DFT results

La$_3$ScSi$_2$ (Immm, orthorhombic) was studied in r2SCAN, where its unit cell volume equals 335.4 Å³, its number of atoms in the cell equals 12 and its volume per atom equals 27.95 Å³.